- SrMg₂N₂ (space group No. 164), Sr vacancy defect, under the most favorable growth conditions for the defect: r²SCAN with HSE06 band edges (remark: further charges may be stable) formation energy with Fermi level in mid gap 2.68 eV